| formula | space group | case | functional | formation energy with Fermi level in mid gap [eV] |
|---|---|---|---|---|
| Cu2HgSiTe3Se | Cm | Li on Hg's site, in the growth that favours it most | r2SCAN+rVV10 with HSE06 band edges | 0.21 |